Computed values

| compound | space group | system | theory | result |
|---|---|---|---|---|
| URu2Sn | Fm-3m, #225 | - | DFT-PBE | computed band gap 0.0 eV |
| Li3P7 | P6_3, #173 | - | DFT-r2SCAN | computed band gap 2.7 eV |
| NaCl-type YS | - | +2% [110] uniaxial strain, lateral dimensions fixed | PET-OMat-S (machine-learned potential) | lowest optical phonon at the zone centre (negative if imaginary) 265.8 cm⁻¹ |
| hexagonal NiSe | - | - | DFT-PBEsol | resistivity from phonons at 300 K (in the basal plane) 30.66 μΩ cm; resistivity from phonons at 300 K (along c) 18.86 μΩ cm; electron-phonon coupling constant λ 0.691; electrons' mean free path at 300 K 4.152 nm |
| ScSeBr | Pmmn, #59 | - | r2SCAN+rVV10, averaged at 300 K | mean hole mass 0.59 mₑ |
| beta-LiAl | - | P = 10 GPa | RPBE | density of states within about 0.2 eV of the Fermi level 0.155 states/eV per atom; mean Fermi velocity 5.261 10⁵ m/s |
| C15 CaNi2 | Fd-3m, #227 | - | DFT-PBEsol | energy of formation -0.2 eV/atom |
| C11b Cr2Al | I4/mmm | - | PET-OMat-S (machine-learned potential) | volume 13 Å³/atom |